Simulation summary

At the DFT (PBEsol) level, Sr2CuH6 (P-3m1) shows a cell volume (Z = 1) of 96.65 Å³ and a volume per atom of 10.74 Å³. At the r2SCAN meta-GGA level, W₃B₂ (P4/mbm) shows a cell volume (Z = 2) of 114.8 Å³ and a volume per atom of 11.47 Å³. At the rev-vdW-DF2 level, SrCaPb₂TeS₃ (Pm) shows a cell volume of 230.4 Å³ and a number of formula units Z of 1. At the vdW-DF3-opt2 level, XA-type Fe₂CoSi shows a cell volume of 172.5 Å³, a number of formula units Z of 4 and a volume per atom of 10.78 Å³.